According to r²SCAN+U+rVV10, RbVBr3 (space group P-3c1) (remark: has imaginary modes) has a highest phonon frequency of 260 cm-1 and a highest longitudinal phonon frequency at gamma of 258 cm-1. According to r²SCAN, Y6MgIn (space group P4/mmm) has a unscreened plasma energy of free electrons of 2.54 eV, a least unscreened plasma energy over polarisations of 2.27 eV, a lowest plasmon of 12.18 eV, a plasmonic quality −ε1/ε2 at 633 nm of 0.50, a sunlight absorbed by an opaque piece of 43 % and a daylight through a 10 nm film of 37 %.